Simulation summary

Q: What does DFT-r2SCAN give for KYb(CO₃)₂ in C2/c?
A: The potassium electric field gradient (V_zz) is 0.85 ×10²¹ V/m², the asymmetry parameter η of the K EFG tensor is 0.50, the absolute value of the nuclear quadrupole coupling constant of potassium is 1.24 MHz, the max. NQR freq. (K) is 0.648 MHz, the carbon electric field gradient (V_zz) is 2.85 ×10²¹ V/m² and the asymmetry parameter η of the C EFG tensor is 0.28.

Q: What does DFT-r2SCAN give for SrAl2SiO3N2 in P212121?
A: The strontium electric field gradient (V_zz) is 4.61 ×10²¹ V/m², the asymmetry parameter η of the Sr EFG tensor is 0.69, the absolute value of the nuclear quadrupole coupling constant of strontium is 34.0 MHz, the max. NQR freq. (Sr) is 5.44 MHz, the silicon electric field gradient (V_zz) is 1.87 ×10²¹ V/m² and the asymmetry parameter η of the Si EFG tensor is 0.17.

Task: estimate the r2SCAN+rVV10 result for CuClF₁₀ in P2₁/c.
Answer: copper electric field gradient (V_zz) -19.5 ×10²¹ V/m², asymmetry parameter η of the Cu EFG tensor 0.01, absolute value of the nuclear quadrupole coupling constant of copper 104 MHz, max. NQR freq. (Cu) 52.0 MHz, chlorine electric field gradient (V_zz) -1.20 ×10²¹ V/m² and asymmetry parameter η of the Cl EFG tensor 0.26

Task: estimate the DFT-r2SCAN result for NH4LiBeF4 in Pna21.
Answer: lithium electric field gradient (V_zz) -0.048 ×10²¹ V/m², asymmetry parameter η of the Li EFG tensor 0.77, absolute value of the nuclear quadrupole coupling constant of lithium 0.047 MHz, max. NQR freq. (Li) 0.026 MHz, beryllium electric field gradient (V_zz) -0.094 ×10²¹ V/m² and asymmetry parameter η of the Be EFG tensor 0.19

Task: estimate the DFT-r2SCAN result for La₂NiRhSi₄ in Amm2.
Answer: nickel electric field gradient (V_zz) -3.70 ×10²¹ V/m², asymmetry parameter η of the Ni EFG tensor 0.02, absolute value of the nuclear quadrupole coupling constant of nickel 14.5 MHz, max. NQR freq. (Ni) 7.25 MHz, rhodium electric field gradient (V_zz) -5.37 ×10²¹ V/m² and asymmetry parameter η of the Rh EFG tensor 0.04

Q: What does r2SCAN+rVV10 give for RbYZnCl₆ in P-31c?
A: The rubidium electric field gradient (V_zz) is -2.33 ×10²¹ V/m², the asymmetry parameter η of the Rb EFG tensor is 0.00, the absolute value of the nuclear quadrupole coupling constant of rubidium is 7.53 MHz, the max. NQR freq. (Rb) is 3.76 MHz, the yttrium electric field gradient (V_zz) is 1.58 ×10²¹ V/m² and the asymmetry parameter η of the Y EFG tensor is 0.00.

Task: estimate the DFT-r2SCAN result for Ti₅Ga₃S in P6₃/mcm.
Answer: gallium electric field gradient (V_zz) 5.81 ×10²¹ V/m², asymmetry parameter η of the Ga EFG tensor 0.63, absolute value of the nuclear quadrupole coupling constant of gallium 24.0 MHz, max. NQR freq. (Ga) 12.8 MHz, sulfur electric field gradient (V_zz) -2.30 ×10²¹ V/m² and asymmetry parameter η of the S EFG tensor 0.08

Task: estimate the r2SCAN+rVV10 result for C₉H₁₃ClN₂O₆ in P2₁.
Answer: chlorine electric field gradient (V_zz) 1.63 ×10²¹ V/m², asymmetry parameter η of the Cl EFG tensor 0.94, absolute value of the nuclear quadrupole coupling constant of chlorine 3.21 MHz and max. NQR freq. (Cl) 1.83 MHz

Q: What does DFT-r2SCAN give for Tl2TiCl2F4 in C2/m?
A: The chlorine electric field gradient (V_zz) is 7.73 ×10²¹ V/m², the asymmetry parameter η of the Cl EFG tensor is 0.18, the absolute value of the nuclear quadrupole coupling constant of chlorine is 15.3 MHz, the max. NQR freq. (Cl) is 7.68 MHz, the fluorine electric field gradient (V_zz) is 4.15 ×10²¹ V/m² and the asymmetry parameter η of the F EFG tensor is 0.83.

Task: estimate the DFT-r2SCAN result for Sc₄Mg₃Co in P4/mmm.
Answer: cobalt electric field gradient (V_zz) 0.33 ×10²¹ V/m², asymmetry parameter η of the Co EFG tensor 0.00, absolute value of the nuclear quadrupole coupling constant of cobalt 3.38 MHz and max. NQR freq. (Co) 0.724 MHz

Q: What does DFT-r2SCAN give for Ba₂Pt₆SbP in C2/m?
A: The barium electric field gradient (V_zz) is -4.62 ×10²¹ V/m², the asymmetry parameter η of the Ba EFG tensor is 0.96, the absolute value of the nuclear quadrupole coupling constant of barium is 26.4 MHz, the max. NQR freq. (Ba) is 15.1 MHz, the antimony electric field gradient (V_zz) is -5.54 ×10²¹ V/m² and the asymmetry parameter η of the Sb EFG tensor is 0.66.

Q: What does DFT-r2SCAN give for Cr₆BC₃ in Amm2?
A: The boron electric field gradient (V_zz) is 0.32 ×10²¹ V/m², the asymmetry parameter η of the B EFG tensor is 0.46, the absolute value of the nuclear quadrupole coupling constant of boron is 0.315 MHz and the max. NQR freq. (B) is 0.163 MHz.